Simulation summary

Compound & Space group & System & Method & Remark & Result \\
\hline
MgCd3O4 & #47 & In-for-Cd substitution, 2t site, fractional coordinates (0.5, 0.5, 0.24) & DD-RSH-CAM & further charges may be stable & ε(+/0) − Ev 2.08 eV; donor ionization energy (+/0) 0.00 eV \\
SrSi6N8 & #44 & Si vacancy, 4d site at (0, 0.37, 0.49) & r2SCAN with HSE06 band edges & - & ε(2−/3−) − Ev 2.84 eV; Ec − ε(2−/3−) 1.61 eV; ε(3−/4−) − Ev 4.14 eV; Ec − ε(3−/4−) 0.31 eV \\
SrY2Si3O10 & #2 & Sr-on-Y antisite defect, Wyck. 2i, x/a = 0.36, y/b = 0.75, z/c = 0.99 & HSE06 & further charges may be stable & ε(+/0) − Ev 0.68 eV; donor ionization energy (+/0) 6.13 eV; acceptor ionization energy (0/−) 0.75 eV; Ec − ε(0/−) 6.06 eV \\
Li2MgSi & #215 & interstitial Li & r2SCAN with HSE06 band edges & - & ε(+/0) − Ev 0.48 eV; donor ionization energy (+/0) 0.02 eV \\
trigonal yttrium oxyfluoride & - & interstitial Y & HSE06 & - & ε(3+/2+) − Ev 4.30 eV; Ec − ε(3+/2+) 2.34 eV; acceptor ionization energy (0/−) 6.06 eV; Ec − ε(0/−) 0.58 eV \\
AgIn3P2Te2 & #115 & interstitial H & HSE06 & - & ε(+/0) − Ev 0.72 eV; donor ionization energy (+/0) 0.00 eV \\
Si2(CN2)N2 & #41 & interstitial W & r2SCAN with HSE06 band edges & further charges may be stable & acceptor ionization energy (0/−) 4.06 eV; Ec − ε(0/−) 1.72 eV; ε(−/3−) − Ev 5.03 eV; Ec − ε(−/3−) 0.75 eV \\
cubic zirconium oxysulfide & - & S vacancy & HSE06 & further charges may be stable & ε(2+/+) − Ev 2.23 eV; Ec − ε(2+/+) 1.31 eV; ε(+/0) − Ev 2.63 eV; donor ionization energy (+/0) 0.91 eV \\